Q: What does GGA-PBEsol give for NbAl2 (I4/mmm)?
A: The cell volume V (Z = 2) is 96.84 Å³ and the volume per atom is 16.14 Å³.

Task: estimate the GGA-PBEsol result for Sr2Ir4InGe3 (P-4m2).
Answer: cell volume V 191.7 Å³ and number of atoms in the cell 10

Q: What does optB88-vdW give for Ta2TiGe2Si4 (C222, #21)?
A: The cell volume V is 277.0 Å³, the number of formula units Z is 2 and the volume per atom is 15.39 Å³.

Q: What does r²SCAN give for CaCoSi2 (Cmcm)?
A: The cell volume V is 265.4 Å³, the number of atoms in the cell is 16 and the volume per atom is 16.59 Å³.